First-principles data

Compound, Space group, Case, Theory, Result, observed
CsInW₂O₈, P3̄m1, ε_biax = -2% in the (101̄0) plane, HSE06+BSE, binding energy of the lowest direct exciton 2.275 eV; energy of the lowest bright exciton 4.610 eV; refractive index at 589 nm with excitons 1.778, -
fluorosilane (SiH₃F), P2₁/c, +1.5% [001]/[010] shear strain, HSE06+BSE, binding energy of the lowest direct exciton 2.456 eV; energy of the lowest bright exciton 5.293 eV; refractive index at 589 nm with excitons 1.596, -
ScCuS₂O₈, C2/m, -, HSE06+BSE, binding energy of the lowest direct exciton 1.556 eV; reflectance at 589 nm 7.097 %; refractive index at 589 nm 1.726, -
Na₂PbSnCl₆, R3, -, HSE06+BSE, binding energy of the lowest direct exciton 0.777 eV; energy of the lowest bright exciton 3.473 eV; refractive index at 589 nm with excitons 2.214, -
KCP, Cc, -, HSE06+BSE, binding energy of the lowest direct exciton 2.041 eV; energy of the lowest bright exciton 3.279 eV, -
CBrAs, R3m, ε_biax = -1.5% in the (0001) plane, HSE06+BSE, binding energy of the lowest direct exciton 2.551 eV; energy of the lowest bright exciton 3.275 eV, -
carbon disulfide (CS₂), Cmce, "(001)-plane biaxial strain: -2.4%, cell clamped out of plane", HSE06+BSE, binding energy of the lowest direct exciton 2.575 eV; energy of the lowest bright exciton 3.446 eV; onset of strong absorption (10 per μm) 3.412 eV, -
ZnC₄H₄S₄, C2, -, HSE06+BSE, binding energy of the lowest direct exciton 1.345 eV; energy of the lowest bright exciton 2.243 eV, -
RbK₂Ag₃C₆, C2/m, -, G0W0+BSE, binding energy of the lowest direct exciton 1.002 eV; refractive index at 589 nm with excitons 1.883, -
silica (SiO₂), P2₁2₁2₁, ε_biax = +1% in the (010) plane, HSE06+BSE, binding energy of the lowest direct exciton 1.294 eV; refractive index at 589 nm with excitons 1.549, "unstrained SiO2 (quartz): refractive index = 1.544 (at 589 nm, single tabulated index); unstrained SiO2 (α-quartz, P3121): exciton binding energy = 0.6 eV (single crystal, approximate, absorption edge minus first exciton peak)"
rutile-type zirconia, P4₂/mnm, external pressure of 4 GPa, HSE06+BSE, binding energy of the lowest direct exciton 0.391 eV; refractive index at 589 nm with excitons 2.269, ZrO2 (phase not stated) at ambient pressure: refractive index = 2.1 (at 633 nm)
BaMg2As2O8, R-3, -, HSE06+BSE, binding energy of the lowest direct exciton 0.888 eV; refractive index at 589 nm with excitons 1.821, -
MgH₁₂TeO₉, R3, -, G0W0+BSE, binding energy of the lowest direct exciton 1.790 eV; energy of the lowest bright exciton 5.580 eV; refractive index at 589 nm with excitons 1.659, -
PbZrP₂O₈, P3̄m1, lattice fixed to that of BaZrP₂O₈, HSE06+BSE, binding energy of the lowest direct exciton 0.987 eV; energy of the lowest bright exciton 4.541 eV; refractive index at 589 nm with excitons 1.957, -
K₂HfHF₅, Amm2, external pressure of 8 GPa, HSE06+BSE, binding energy of the lowest direct exciton 1.916 eV; energy of the lowest bright exciton 5.183 eV; onset of strong absorption (10 per μm) 5.000 eV; reflectance at 589 nm 7.000 %; refractive index at 589 nm 1.720, -
Sr₂CN₂F₂, P3̄m1, -1% strain applied along the [11̄00] axis, HSE06+BSE, binding energy of the lowest direct exciton 1.321 eV; refractive index at 589 nm with excitons 1.678, -
Sr2CN2H2, P-3m1, -, HSE06+BSE, binding energy of the lowest direct exciton 0.960 eV; energy of the lowest bright exciton 3.909 eV; refractive index at 589 nm with excitons 2.035, -
CsAgSnCl₆, P312, +2.25% [112̄0]/[11̄00] shear strain, G0W0+BSE, binding energy of the lowest direct exciton 1.531 eV; refractive index at 589 nm with excitons 1.663, -
CsCuC2, P42/mmc, "+1.5% uniaxial strain along [110], other dimensions held", HSE06+BSE, binding energy of the lowest direct exciton 0.743 eV, -
CSe2, P42/mnm, -, HSE06+BSE, binding energy of the lowest direct exciton 2.228 eV; energy of the lowest bright exciton 2.620 eV, -